First-principles data

When Ca(La0.5Ta0.5)O3 (alloy, perovskite, P21/c) at ambient pressure is measured, the static permittivity is 23 (ceramic, microwave frequency).
Task: estimate the r2SCAN result for Ca2LaTaO6 (R-3) (at 5 GPa).
Answer: static εr 28.7

Task: estimate the r2SCAN result for tetragonal Pt4ZrHf2Sb4 (I-42m) (for T = 600 K).
Answer: κL along a 4.1 W/m·K, LTC along the b-axis 4.1 W/m·K and LTC along the c-axis 3.7 W/m·K

Task: estimate the r2SCAN result for rhombohedral Ag2LaZn (R-3m).
Answer: density of states within about 0.2 eV of the Fermi energy 0.712 states/eV per atom, mean Fermi velocity ⟨vF⟩ 5.009 10⁵ m/s, GH 22.67 GPa, VRH-averaged elastic modulus E 61.07 GPa, single-crystal elastic constant C11 111.8 GPa and single-crystal elastic constant C12 61.16 GPa

Q: What does HISS+SOC give for the (100) surface of tetragonal TaZrScO6 (P4_2nm) (7.2 Å thick film) (remark: doubtful: it includes the strain energy of another functional's geometry)?
A: The surface energy σ is 1.36 J/m2.

Task: estimate the r2SCAN result for monoclinic Np3LiNa2S6 (C2/m).
Answer: E_f -1.92 eV per atom

Q: What does r²SCAN+rVV10 give for rhombohedral ReNa2Br6 (R-3)?
A: The m* of holes parallel to the (001) plane is 2.6 m0 and the effective mass of holes in the c direction is 2.8 m0.

Task: estimate the r²SCAN with HSE06 band edges result for a S interstitial (S_i) in chalcopyrite GaAgS2 (I-42d).
Answer: spectral width of the emission at room temperature (e⁻ capture, initial q = +1) 0.26 eV

Task: estimate the r²SCAN+rVV10 result for monoclinic SnRbClF2 (Cm).
Answer: mean net atomic charge of Rb from Bader analysis 0.88 e, mean net atomic charge of Sn from Bader analysis 1.50 e, mean net atomic charge of Cl from Bader analysis -0.74 e and mean net atomic charge of F from Bader analysis -0.82 e